Computed values

compound  space group  functional  refractive index at long wavelengths  electronic permittivity  refractive index at 589 nm  birefringence at long wavelengths  birefringence at 589 nm  onset of direct absorption at 1 per μm [eV]
triclinic Ag2 As1 Cu1 O4  P1, triclinic  r2SCAN shifted to the HSE06 gap  2.32  5.40  2.44  0.147  0.376  1.69